{"compound": "Nb4SiTe4", "space_group": "No. 55", "system": "wavelength: 633, thickness: 10", "method": "r²SCAN", "remark": "only rough, in a semimetal", "intermediate principal plasma energy normalized to the largest": 0.22}
{"compound": "half-Heusler LiAuSb", "method": "r²SCAN", "intermediate principal plasma energy normalized to the largest": 1, "red-green coordinate a* minus yellow-blue coordinate b*": -44}
{"compound": "Li2MgIn", "space_group": "No. 216", "method": "r²SCAN", "intermediate principal plasma energy normalized to the largest": 1}
{"compound": "LiCuSb", "space_group": "No. 216", "method": "r²SCAN", "intermediate principal plasma energy normalized to the largest": 1}